First-principles data

Formula; Symmetry; System; Functional; Result
F5KNbORb2; I4mm; -; r2SCAN meta-GGA; volume 18.7 Å³ per atom
CuGaSr2; R3m; -; G₀W₀@r²SCAN; "lifetime of electrons at 2 eV by G0W0 2.7 fs; inelastic mean free path of electrons at 2 eV by G0W0 1.22 nm; inelastic mean free path of electrons at 5 eV by G0W0 0.4 nm; lifetime of holes at 2 eV by G0W0 2.4 fs; inelastic mean free path of holes at 2 eV by G0W0 1.3 nm"
Cs3Sb; P63/mmc; -; r²SCAN+rVV10; formation energy -0.55 eV per atom
scandium oxide chloride (ScOCl); Pmmn; hole carriers; r²SCAN with spin–orbit coupling; "Seebeck coefficient at 300 K (doping 1e+18 per cm³) 696 μV/K; Seebeck coefficient at 300 K (doping 1e+19 per cm³) 499 μV/K; Seebeck coefficient at 300 K (doping 1e+20 per cm³) 309 μV/K; Seebeck coefficient at 300 K (doping 1e+21 per cm³) 144 μV/K"